{"formula": "NaCl-type MgSe", "case": "(001) slab, 8.2 Å thick", "xc": "PW91", "remark": "doubtful: it includes the strain energy of another functional's geometry", "surface energy σ [J m⁻²]": 0.38}
{"formula": "Al2Cd", "sg": "I4/mmm", "case": "(100) surface, 10.6 Å film", "xc": "PW91", "remark": "doubtful: it includes the strain energy of another functional's geometry", "surface energy σ [J m⁻²]": 0.61}
{"formula": "K2Pd4In3", "sg": "P-3m1", "case": "(0001) slab", "xc": "r2SCAN+rVV10", "surface energy σ [J m⁻²]": 0.12}
{"formula": "Hf3Nb2Ga3", "sg": "P63/mcm", "case": "(10-12) slab", "xc": "r2SCAN", "surface energy σ [J m⁻²]": 2.27}
{"formula": "chalcopyrite CuAlS2", "sg": "I-42d", "case": "(110) surface, 9.4 Å film", "xc": "PET-MAD-S 1.6+D3(BJ) (machine-learned potential)", "surface energy σ [J m⁻²]": 0.78}
{"formula": "Ca2Ir", "sg": "I4/mcm", "case": "(101) surface", "xc": "PBE", "surface energy σ [J m⁻²]": 0.68}
{"formula": "ordered Ga0.2Al0.8P", "sg": "I-4m2", "case": "(100) slab, 5.8 Å thick", "xc": "MACE-MPA-0+D3(BJ) (machine-learned potential)", "surface energy σ [J m⁻²]": 1.08}
{"formula": "D022 TiAl3", "case": "(100) slab, 3.8 Å thick", "xc": "PBEsol", "surface energy σ [J m⁻²]": 1.94}